Calculated properties

HSE run on La4CuIn3 (Pmm2) finished: unit cell volume = 250.6 Å³, number of formula units Z = 1
r2SCAN+rVV10 run on orthorhombic lanthanum silver indium selenide (La2AgInSe5) (Cmc21) finished: unit cell volume (36 atoms) = 907.6 Å³
r²SCAN run on tetragonal CoOs2Au2Al4 intermetallic (I4mm) finished: unit cell volume = 251.8 Å³, number of atoms in the cell = 18
r²SCAN run on tetragonal TcK2OF4 (P4/mmm) finished: unit cell volume (8 atoms) = 136.8 Å³
GGA-PBEsol run on tetragonal calcium titanium oxide (CaTiO3) (I4/m) finished: unit cell volume = 563.0 Å³, number of formula units Z = 8, volume per atom = 14.08 Å³
LDA run on rhombohedral rubidium potassium silver antimonide (Rb3K2AgSb2) (R-3m) finished: unit cell volume (hexagonal axes, 24 atoms) = 852.6 Å³
r²SCAN run on hexagonal cobalt palladium oxide (CoPdO2) (P63/mmc) finished: unit cell volume = 81.84 Å³, number of atoms in the cell = 8
GGA-PBE run on orthorhombic rubidium gold tantalum selenide (RbAu2TaSe4) (Ama2) finished: unit cell volume (32 atoms) = 1010 Å³, volume per atom = 31.56 Å³
PBE+D3(BJ) run on monoclinic Ga2TeSe (Cm) finished: unit cell volume = 648.1 Å³, number of atoms in the cell = 24
r2SCAN+U run on monoclinic Au2NiGeO4 (P2/m) finished: unit cell volume = 95.36 Å³, number of atoms in the cell = 8
r2SCAN+D3(BJ) run on monoclinic scandium gallium silicide (Sc4Ga3Si5) (Cm) finished: unit cell volume = 406.0 Å³, number of formula units Z = 2, volume per atom = 16.91 Å³
r²SCAN run on orthorhombic MoWCo4Ni2 intermetallic (Cmmm) finished: unit cell volume = 182.2 Å³, number of atoms in the cell = 16
SevenNet-0 (machine-learned potential) run on rhombohedral Zn3S2Te (R3) finished: unit cell volume (hexagonal axes, 36 atoms) = 835.7 Å³, volume per atom = 23.21 Å³
PET-MAD-S 1.6 (machine-learned potential) run on wurtzite MgTe finished: unit cell volume (Z = 2) = 135.3 Å³, volume per atom = 33.82 Å³
PBE+D3(BJ) run on monoclinic Ga3Sb3Se4Te5 (Cm) finished: unit cell volume = 797.9 Å³, number of atoms in the cell = 30
HSE run on CuPN2 (I-42d) finished: unit cell volume (Z = 4) = 153.1 Å³
r²SCAN run on monoclinic SrPt2Al3 intermetallic (C2/m) finished: unit cell volume (Z = 6) = 685.8 Å³
PET-MAD-S 1.6 (machine-learned potential) run on CdHgSe2 (Pmn21) finished: unit cell volume = 234.6 Å³, number of formula units Z = 2
PET-MAD-S 1.6+D3(BJ) (machine-learned potential) run on Sb2SeSI2 (Pmc21) finished: unit cell volume (Z = 2) = 371.9 Å³, volume per atom = 30.99 Å³
r2SCAN+D3 run on rhombohedral gallium fluoride (GaF3) (R-3c) finished: unit cell volume (hexagonal axes) = 271.7 Å³, number of atoms in the cell = 24
HSE06+D3 run on monoclinic KGeF3 (P21/m) finished: unit cell volume (Z = 2) = 179.4 Å³
GGA-PBE run on wurtzite GaAs finished: unit cell volume = 95.92 Å³, number of atoms in the cell = 4, volume per atom = 23.98 Å³
r²SCAN run on tetragonal thorium manganese silicide (ThMn2Si2) (I4/mmm) finished: unit cell volume (10 atoms) = 176.5 Å³, volume per atom = 17.65 Å³
PET-MAD-S 1.6+D3(BJ) (machine-learned potential) run on monoclinic BiSbSeSTe (P2/m) finished: unit cell volume = 288.5 Å³, number of atoms in the cell = 10